Simulation summary

O₆Ra₂TiZr (Fm3̄m); r2SCAN meta-GGA; max. NQR freq. (O) 0.342 MHz
Ba₂O₆PaW (Fm3̄m); r2SCAN+U; max. NQR freq. (O) 0.219 MHz
cubic double perovskite Ba₂O₆ScTa; r2SCAN meta-GGA; max. NQR freq. (O) 0.100 MHz